## AuAg<sub>5</sub>Mg<sub>4</sub> (space group #12)
r²SCAN results
states at the Fermi level per eV per atom of its element (Ag 4d): 0.029
states at the Fermi level per eV per atom of its element (Au 5d): 0.048

## Au<sub>12</sub>CuPd<sub>3</sub> (space group #123)
r²SCAN results
states at the Fermi level per eV per atom of its element (Pd 4d): 0.25
states at the Fermi level per eV per atom of its element (Cu 3d): 0.064
states at the Fermi level per eV per atom of its element (Au 5d): 0.14

## LiCuPu2O8 (space group Cmmm)
r²SCAN+U results
states at the Fermi level per eV per atom of its element (Cu 3d): 0.011
states at the Fermi level per eV per atom of its element (Pu 6d): 0.006
states at the Fermi level per eV per atom of its element (Pu 5f): 0.11
states at the Fermi level per eV per atom of its element (O 2p): 0.017

## AlMo<sub>5</sub>Nb<sub>6</sub> (space group #71)
r²SCAN results
states at the Fermi level per eV per atom of its element (Nb 4d): 0.48
states at the Fermi level per eV per atom of its element (Mo 4d): 0.48
states at the Fermi level per eV per atom of its element (Al 3p): 0.25

## Ag<sub>5</sub>PtPd<sub>6</sub> (space group #71)
r²SCAN results
states at the Fermi level per eV per atom of its element (Pd 4d): 0.84
states at the Fermi level per eV per atom of its element (Pt 5d): 1.45
states at the Fermi level per eV per atom of its element (Ag 4d): 0.089

## ZnPt<sub>3</sub>Sc<sub>3</sub> (space group #63)
r²SCAN results
states at the Fermi level per eV per atom of its element (Sc 3d): 0.85
states at the Fermi level per eV per atom of its element (Pt 5d): 0.14
states at the Fermi level per eV per atom of its element (Zn 3d): 0.008

## Pd<sub>12</sub>CrSb<sub>3</sub> (space group #123)
r²SCAN results
states at the Fermi level per eV per atom of its element (Cr 3d): 0.95
states at the Fermi level per eV per atom of its element (Pd 4d): 0.20
states at the Fermi level per eV per atom of its element (Sb 5s): 0.020
states at the Fermi level per eV per atom of its element (Sb 5p): 0.27

## PtRh<sub>5</sub>Mn<sub>6</sub> (space group #65)
r²SCAN results
states at the Fermi level per eV per atom of its element (Mn 3d): 0.25
states at the Fermi level per eV per atom of its element (Rh 4d): 0.62
states at the Fermi level per eV per atom of its element (Pt 5d): 0.25